[derived from AFQMC on cohesion (with the RPA's size correction)] CuBSeS (space group I212121): correlation contribution to the cohesive energy = 1.89 eV per atom